Calculations on In₂Ca₂SrN₄ (P2₁) with r2SCAN yield a conventional cell volume (72 atoms) of 1237 Å³ and a volume per atom of 17.18 Å³.

With GFN1-xTB (tight binding), we obtain for Bi₅SbTe₆ (P3m1) a conventional cell volume of 359.5 Å³, a number of formula units Z of 1 and a volume per atom of 29.96 Å³.

Calculations on Ni₂MnCo₃Fe₂ (Cmmm) with PBEsol (remark: not the ground state) yield a conventional cell volume (Z = 2) of 167.6 Å³.

With r2SCAN, we obtain for V₂B₃ (Cmcm) a conventional cell volume (Z = 4) of 164.6 Å³.